Calculated properties

Within PET-OMAD-S (machine-learned potential), V3Ag in No. 65 is found to have a conventional cell volume of 111.2 Å³, a number of formula units Z of 2 and a volume per atom of 13.90 Å³.
Within optB86b-vdW, NaLiCdO2 in No. 156 is found to have a unit cell volume (Z = 1) of 63.01 Å³ and a volume per atom of 12.60 Å³.
Ir8Li3ZnGe4 in No. 139 was studied in HSE06, where its cell volume equals 418.0 Å³ and its number of atoms in the cell equals 32.
Within r²SCAN, HfTi2Pd2 in No. 139 is found to have a volume of the conventional unit cell (10 atoms) of 166.7 Å³.
Within r²SCAN, La2SnSi2 in No. 65 is found to have a cell volume (10 atoms) of 255.1 Å³.
Within MACE-MPA-0 (machine-learned potential), Ag6InSn in P-6m2 is found to have a cell volume (8 atoms) of 154.0 Å³ and a volume per atom of 19.25 Å³.
hexagonal zinc telluride in No. 186 was studied in r²SCAN, where its volume of the conventional unit cell equals 114.3 Å³ and its number of atoms in the cell equals 4.
Within r²SCAN, Re6CoB2 in No. 60 is found to have a cell volume V (Z = 4) of 433.8 Å³.
Within r²SCAN, Co2B2O5 in P-1 is found to have a volume of the unit cell (18 atoms) of 173.5 Å³ and a volume per atom of 9.640 Å³.
Within r²SCAN, Nb2AuC in No. 194 is found to have a cell volume (8 atoms) of 119.8 Å³.
Within r2SCAN+D3(BJ), gallium (Ga) in No. 64 is found to have a unit cell volume of 152.2 Å³ and a number of atoms in the cell of 8.
Cr4Fe5 in No. 139 was studied in MEAM (force field), where its cell volume V equals 212.7 Å³ and its number of atoms in the cell equals 18.
CaLa2Bi2 in No. 127 was studied in GGA-PBEsol, where its unit cell volume (10 atoms) equals 328.2 Å³ and its volume per atom equals 32.82 Å³.
Ti2VC3 in P-3m1 was studied in r²SCAN, where its conventional cell volume equals 58.08 Å³ and its number of atoms in the cell equals 6.
Within r²SCAN, Au2Sn3Pb in No. 115 is found to have a conventional cell volume (Z = 1) of 156.3 Å³.
Cs2SbF5 in No. 63 was studied in r²SCAN, where its volume of the unit cell equals 682.2 Å³ and its number of atoms in the cell equals 32.
ThB2C in No. 51 was studied in r²SCAN, where its conventional cell volume (Z = 2) equals 99.28 Å³ and its volume per atom equals 12.41 Å³.
Within PBE+U, Ba5Ni2V3O14 in No. 164 is found to have a unit cell volume of 359.8 Å³ and a number of atoms in the cell of 24.
Sn3GeSi4C8 in R3m was studied in PET-MAD-S 1.6 (machine-learned potential), where its conventional cell volume (hexagonal axes) equals 608.1 Å³ and its number of atoms in the cell equals 48.
Within r2SCANh, PbSc2O4 in Pnma is found to have a cell volume (Z = 4) of 356.2 Å³.
2H-AuAlO2 was studied in LDA, where its volume of the conventional unit cell equals 86.26 Å³ and its number of atoms in the cell equals 8.
BaHf9N12 in No. 12 was studied in r2SCAN+rVV10, where its cell volume (44 atoms) equals 636.7 Å³ and its volume per atom equals 14.47 Å³.
Within r2SCAN+U, Ca3Co2O7 in Cmc21 is found to have a conventional cell volume of 521.8 Å³ and a number of atoms in the cell of 48.
Within PBE+U, Sr4ZrCr3O12 in No. 65 is found to have a unit cell volume (Z = 2) of 498.0 Å³.